{"formula": "rhombohedral Ce2CoRu3 intermetallic", "sg": "R-3m", "xc": "DFT (r2SCAN)", "Vzz(Co) [×10²¹ V/m²]": -3.65, "electric field gradient asymmetry η at the cobalt nucleus": 0.00, "absolute value of the nuclear quadrupole coupling constant of cobalt [MHz]": 37.1, "maximum cobalt nuclear quadrupole resonance (NQR) frequency [MHz]": 7.95, "Vzz(Ru) [×10²¹ V/m²]": 11.0, "electric field gradient asymmetry η at the ruthenium nucleus": 0.77}
{"formula": "Hg3Tl4S2", "sg": "C2/m", "xc": "r2SCAN+rVV10", "Vzz(S) [×10²¹ V/m²]": -3.15, "electric field gradient asymmetry η at the sulfur nucleus": 0.22, "absolute value of the nuclear quadrupole coupling constant of sulfur [MHz]": 5.28, "maximum sulfur nuclear quadrupole resonance (NQR) frequency [MHz]": 2.66}
{"formula": "orthorhombic Cu2Au3Al2 intermetallic", "sg": "Immm", "xc": "DFT (r2SCAN)", "Vzz(Cu) [×10²¹ V/m²]": 2.44, "electric field gradient asymmetry η at the copper nucleus": 0.24, "absolute value of the nuclear quadrupole coupling constant of copper [MHz]": 13.0, "maximum copper nuclear quadrupole resonance (NQR) frequency [MHz]": 6.55, "Vzz(Al) [×10²¹ V/m²]": -1.31, "electric field gradient asymmetry η at the aluminum nucleus": 0.47}
{"formula": "HfPd2Au6", "sg": "C2/m", "xc": "DFT (r2SCAN)", "Vzz(Hf) [×10²¹ V/m²]": 6.09, "absolute value of the nuclear quadrupole coupling constant of hafnium [MHz]": 496, "maximum hafnium nuclear quadrupole resonance (NQR) frequency [MHz]": 104, "Vzz(Pd) [×10²¹ V/m²]": -4.40, "electric field gradient asymmetry η at the palladium nucleus": 0.07}
{"formula": "tetragonal Ti2MnCoPt2Ga2", "sg": "P-4m2", "xc": "DFT (r2SCAN)", "Vzz(Ga) [×10²¹ V/m²]": -1.16, "absolute value of the nuclear quadrupole coupling constant of gallium [MHz]": 4.78, "maximum gallium nuclear quadrupole resonance (NQR) frequency [MHz]": 2.39}
{"formula": "trigonal HfSeS", "sg": "P3m1", "xc": "r2SCAN+rVV10", "Vzz(S) [×10²¹ V/m²]": -0.24, "electric field gradient asymmetry η at the sulfur nucleus": 0.00, "absolute value of the nuclear quadrupole coupling constant of sulfur [MHz]": 0.406, "maximum sulfur nuclear quadrupole resonance (NQR) frequency [MHz]": 0.203}
{"formula": "hexagonal Sc6RhSe2 (scandium rhodium selenide)", "sg": "P-62m", "xc": "DFT (r2SCAN)", "Vzz(Rh) [×10²¹ V/m²]": 13.0, "electric field gradient asymmetry η at the rhodium nucleus": 0.00, "Vzz(Se) [×10²¹ V/m²]": -4.91, "electric field gradient asymmetry η at the selenium nucleus": 0.00}
{"formula": "orthorhombic Ag2HgTeBr2", "sg": "Cmc21", "xc": "r2SCAN+rVV10", "Vzz(Ag) [×10²¹ V/m²]": 7.54, "Vzz(Te) [×10²¹ V/m²]": -37.3, "electric field gradient asymmetry η at the tellurium nucleus": 0.28, "Vzz(Br) [×10²¹ V/m²]": 6.58, "electric field gradient asymmetry η at the bromine nucleus": 0.80}
{"formula": "hexagonal ScZnSi (scandium zinc silicide)", "sg": "P63/mmc", "xc": "DFT (r2SCAN)", "Vzz(Zn) [×10²¹ V/m²]": 3.13, "electric field gradient asymmetry η at the zinc nucleus": 0.00, "absolute value of the nuclear quadrupole coupling constant of zinc [MHz]": 9.22, "maximum zinc nuclear quadrupole resonance (NQR) frequency [MHz]": 2.77, "Vzz(Si) [×10²¹ V/m²]": 0.03}
{"formula": "hexagonal Hf3RhIrCuAl3", "sg": "P-6", "xc": "DFT (r2SCAN)", "Vzz(Cu) [×10²¹ V/m²]": 4.13, "electric field gradient asymmetry η at the copper nucleus": 0.00, "absolute value of the nuclear quadrupole coupling constant of copper [MHz]": 22.0, "maximum copper nuclear quadrupole resonance (NQR) frequency [MHz]": 11.0, "Vzz(Al) [×10²¹ V/m²]": 1.67, "electric field gradient asymmetry η at the aluminum nucleus": 0.92}
{"formula": "rhombohedral La2MgMnO6 (lanthanum magnesium manganese oxide)", "sg": "R-3", "xc": "r2SCAN+U", "Vzz(La) [×10²¹ V/m²]": 7.43, "electric field gradient asymmetry η at the lanthanum nucleus": 0.00, "absolute value of the nuclear quadrupole coupling constant of lanthanum [MHz]": 37.0, "maximum lanthanum nuclear quadrupole resonance (NQR) frequency [MHz]": 7.94, "Vzz(Mg) [×10²¹ V/m²]": 0.28, "electric field gradient asymmetry η at the magnesium nucleus": 0.00}
{"formula": "trigonal LaMgPt2Si2 (lanthanum magnesium platinum silicide)", "sg": "P-3m1", "xc": "DFT (r2SCAN)", "Vzz(La) [×10²¹ V/m²]": -4.13, "electric field gradient asymmetry η at the lanthanum nucleus": 0.00, "absolute value of the nuclear quadrupole coupling constant of lanthanum [MHz]": 20.6, "maximum lanthanum nuclear quadrupole resonance (NQR) frequency [MHz]": 4.41, "Vzz(Mg) [×10²¹ V/m²]": 0.70, "electric field gradient asymmetry η at the magnesium nucleus": 0.00}
{"formula": "Ti5P3O", "sg": "P63/mcm", "xc": "DFT (r2SCAN)", "Vzz(P) [×10²¹ V/m²]": 4.85, "electric field gradient asymmetry η at the phosphorus nucleus": 0.34, "Vzz(O) [×10²¹ V/m²]": -0.92, "electric field gradient asymmetry η at the oxygen nucleus": 0.00, "absolute value of the nuclear quadrupole coupling constant of oxygen [MHz]": 0.569, "maximum oxygen nuclear quadrupole resonance (NQR) frequency [MHz]": 0.171}
{"formula": "orthorhombic SrZnOTe", "sg": "P212121", "xc": "DFT (r2SCAN)", "Vzz(Sr) [×10²¹ V/m²]": -12.7, "electric field gradient asymmetry η at the strontium nucleus": 0.33, "absolute value of the nuclear quadrupole coupling constant of strontium [MHz]": 93.9, "maximum strontium nuclear quadrupole resonance (NQR) frequency [MHz]": 15.5, "Vzz(Zn) [×10²¹ V/m²]": -6.63, "electric field gradient asymmetry η at the zinc nucleus": 0.35}
{"formula": "monoclinic LiIn5I6 (lithium indium iodide)", "sg": "C2/m", "xc": "r2SCAN+rVV10", "Vzz(Li) [×10²¹ V/m²]": 0.099, "electric field gradient asymmetry η at the lithium nucleus": 0.14, "absolute value of the nuclear quadrupole coupling constant of lithium [MHz]": 0.096, "maximum lithium nuclear quadrupole resonance (NQR) frequency [MHz]": 0.048}
{"formula": "triclinic C22H24N4O4Zn", "sg": "P-1", "xc": "r2SCAN+rVV10", "Vzz(Zn) [×10²¹ V/m²]": -3.28, "electric field gradient asymmetry η at the zinc nucleus": 0.56, "absolute value of the nuclear quadrupole coupling constant of zinc [MHz]": 9.67, "maximum zinc nuclear quadrupole resonance (NQR) frequency [MHz]": 2.75}
{"formula": "rhombohedral MgNiTi(PO4)3", "sg": "R3c", "xc": "r2SCAN+U", "Vzz(P) [×10²¹ V/m²]": 1.87, "electric field gradient asymmetry η at the phosphorus nucleus": 0.63}
{"formula": "orthorhombic CaRhGe2 (calcium rhodium germanide)", "sg": "Cmcm", "xc": "DFT (r2SCAN)", "Vzz(Ca) [×10²¹ V/m²]": -2.13, "electric field gradient asymmetry η at the calcium nucleus": 0.77, "absolute value of the nuclear quadrupole coupling constant of calcium [MHz]": 2.10, "maximum calcium nuclear quadrupole resonance (NQR) frequency [MHz]": 0.422, "Vzz(Rh) [×10²¹ V/m²]": -4.60, "electric field gradient asymmetry η at the rhodium nucleus": 0.10}
{"formula": "orthorhombic CsPrMo2O8 (cesium praseodymium molybdenum oxide)", "sg": "Pccm", "xc": "DFT (r2SCAN)", "Vzz(Cs) [×10²¹ V/m²]": 5.78, "electric field gradient asymmetry η at the cesium nucleus": 0.61, "absolute value of the nuclear quadrupole coupling constant of cesium [MHz]": 0.479, "maximum cesium nuclear quadrupole resonance (NQR) frequency [MHz]": 0.099, "Vzz(Mo) [×10²¹ V/m²]": -7.15, "electric field gradient asymmetry η at the molybdenum nucleus": 0.33}
{"formula": "monoclinic LaAg3Au intermetallic", "sg": "P21/m", "xc": "DFT (r2SCAN)", "Vzz(La) [×10²¹ V/m²]": 5.03, "electric field gradient asymmetry η at the lanthanum nucleus": 0.80, "absolute value of the nuclear quadrupole coupling constant of lanthanum [MHz]": 25.1, "maximum lanthanum nuclear quadrupole resonance (NQR) frequency [MHz]": 5.01}
{"formula": "CsSbSiS4", "sg": "P21/m", "xc": "r2SCAN+rVV10", "Vzz(Cs) [×10²¹ V/m²]": 5.57, "electric field gradient asymmetry η at the cesium nucleus": 0.47, "absolute value of the nuclear quadrupole coupling constant of cesium [MHz]": 0.462, "maximum cesium nuclear quadrupole resonance (NQR) frequency [MHz]": 0.097, "Vzz(Sb) [×10²¹ V/m²]": -15.8, "electric field gradient asymmetry η at the antimony nucleus": 0.41}
{"formula": "orthorhombic KNaS (potassium sodium sulfide)", "sg": "Pnma", "xc": "DFT (r2SCAN)", "Vzz(K) [×10²¹ V/m²]": 1.29, "electric field gradient asymmetry η at the potassium nucleus": 0.23, "absolute value of the nuclear quadrupole coupling constant of potassium [MHz]": 1.88, "maximum potassium nuclear quadrupole resonance (NQR) frequency [MHz]": 0.947, "Vzz(Na) [×10²¹ V/m²]": 0.24, "electric field gradient asymmetry η at the sodium nucleus": 0.02}
{"formula": "monoclinic Rb2PbZn2Se4 (rubidium lead zinc selenide)", "sg": "C2/m", "xc": "r2SCAN+rVV10", "Vzz(Rb) [×10²¹ V/m²]": -1.53, "electric field gradient asymmetry η at the rubidium nucleus": 0.46, "absolute value of the nuclear quadrupole coupling constant of rubidium [MHz]": 4.93, "maximum rubidium nuclear quadrupole resonance (NQR) frequency [MHz]": 2.55, "Vzz(Pb) [×10²¹ V/m²]": 28.6, "electric field gradient asymmetry η at the lead nucleus": 0.04}
{"formula": "Sc8RhZn2", "sg": "C2/m", "xc": "DFT (r2SCAN)", "Vzz(Rh) [×10²¹ V/m²]": -8.92, "electric field gradient asymmetry η at the rhodium nucleus": 0.36, "Vzz(Zn) [×10²¹ V/m²]": -3.97, "electric field gradient asymmetry η at the zinc nucleus": 0.37, "absolute value of the nuclear quadrupole coupling constant of zinc [MHz]": 11.7, "maximum zinc nuclear quadrupole resonance (NQR) frequency [MHz]": 3.42}